Simulation summary

Q: What does r²SCAN give for the (010) facet of La2ZnSi [#11] (6.2 Å film)?
A: The surface energy is 0.99 J/m2.

Q: What does r²SCAN give for the (11-1) facet of ordered IrGe0.25Si0.75 [#6]?
A: The surface energy is 1.92 J/m2.

Task: estimate the r²SCAN result for the (130) surface of RuOs2B6 [Pmmn].
Answer: surface energy 2.14 J/m2

Q: What does r²SCAN give for the (100) surface of ZrTi2N [Cmmm] (ending in ZrTi2N over ZrTi2N)?
A: The surface energy is 1.97 J/m2.

Task: estimate the r²SCAN result for the (100) surface of cubic perovskite BaNbO3 [Pm-3m].
Answer: surface energy 1.27 J/m2

Q: What does r²SCAN give for the (11-22) facet of Ca3AsP2 [#189] (remark: may be polar)?
A: The surface energy is 0.87 J/m2.

Q: What does EAM (force field) give for the (001) surface of Au2Cu [I4/mmm] (5.5 Å film)?
A: The surface energy is 1.11 J/m2.

Task: estimate the r²SCAN result for the (0001) facet of TaW3N6 [#162].
Answer: surface energy 0.05 J/m2

Task: estimate the r²SCAN result for the (100) facet of L-antimony(III) oxide fluoride.
Answer: surface energy 0.06 J/m2

Q: What does r²SCAN give for the (001) facet of Sc5SeS5 [#12] (terminated by a half-occupied layer of S, with Sc, S and Sc beneath)?
A: The surface energy is 0.94 J/m2.

Task: estimate the r²SCAN result for the (111) facet of ScHfRh2 [#225].
Answer: surface energy 1.80 J/m2

Q: What does r²SCAN give for the (100) facet of Heusler Co2MnSi [#225]?
A: The surface energy is 2.63 J/m2.

Q: What does r2SCAN+rVV10 give for the (041) facet of silver tetrabromomercurate(II) [#65]?
A: The surface energy is 0.32 J/m2.

Q: What does r²SCAN give for the (112) surface of CoZn [C2221]?
A: The surface energy is 1.80 J/m2.

Q: What does r²SCAN give for the (100) facet of V5Se4 [#12] (Se-terminated, with V beneath)?
A: The surface energy is 0.60 J/m2.

Q: What does r²SCAN give for the (116) facet of AcFeNiGe2 [#119]?
A: The surface energy is 1.13 J/m2.